Simulation summary

Crystal, Space group, Method, Remark, Total magnetic moment [μB/formula unit]
Mn2Co4InSb, "P4/mmm, No. 123", PBE, -, 10.07
full-Heusler MnCo2Sb, -, LDA, -, 5.31
MoNi2Cu, "Pmmm, No. 47", r²SCAN, -, 0.00
NiFeO3, "R32, No. 155", r2SCAN+rVV10, -, 0.00
Hf2FeSi2, "P4/mbm, No. 127", r²SCAN, -, 0.00
BaCr2F7, Imma, PBE, -, 7.0
TiSn3O8, "Immm, No. 71", r2SCAN+rVV10, -, 0.00
Bi3ZrIr4O14, R-3m, r²SCAN, -, 0.00
Y2ReO5, "I4/m, No. 87", r²SCAN, -, 0.00
L12 CrPd3, -, PBEsol, not the ground state, 2.47
ReF6, "R-3, No. 148", LDA, another spin order may be lower, 0.99
CsFeZrTe3, "Cmcm, No. 63", r²SCAN, -, 0.00
CaPtGa3, "I4mm, No. 107", r²SCAN, -, 0.00
BiMg2O2(PO4), "Cmcm, No. 63", HSE06, -, 0.00
YCoMnF7, "P63mc, No. 186", r2SCAN+U, -, 2.0
Ba3Hg8Sn3, "Immm, No. 71", r²SCAN, -, 0.00
CsCu4S3, "P4/mmm, No. 123", PBE, -, 0.00
Na2ThF6, "P321, No. 150", r²SCAN, -, 0.00
LaBiO2Te, "Cmcm, No. 63", r2SCAN+rVV10, -, 0.00
IrZn, "P63/mmc, No. 194", r²SCAN, -, 0.00
NdTeI, "R-3m, No. 166", PBE, 4f moments left out, 0.00
K2LiCrH6, P-3m1, mTASK, other calculations of this phase find no net moment, 3.0
ZrSi2-type LuGe2, -, r²SCAN, -, 0.00
TiIr2O6, Pmn21, r²SCAN, -, 0.00
Li7Ag2Bi3, Imm2, r²SCAN, -, 0.00
BaCr4O9, "P-6c2, No. 188", PBE+U, another spin order may be lower, 7.99
Na2BeSi5O12, "I-4, No. 82", r²SCAN, -, 0.00
Co6BPb2, "Fm-3m, No. 225", PBEsol, another spin order may be lower, 3.02
Fe6In2B, "P-62m, No. 189", HSE06, another spin order may be lower, 16.72
Pd6Sn5, "C2/c, No. 15", r²SCAN, -, 0.00
LiTlPdF6, "P42nm, No. 102", r²SCAN, -, 0.00
BaAg2CuF8, "I-4, No. 82", PBEsol, -, 0.82